r²SCAN gives RhLi (P-6m2, hexagonal) a M_tot per f.u. of 0.00 μB. GGA-PBE predicts that TbPtSb (F-43m) (remark: 4f moments left out) has a total spin moment of 0.00 μB/formula unit.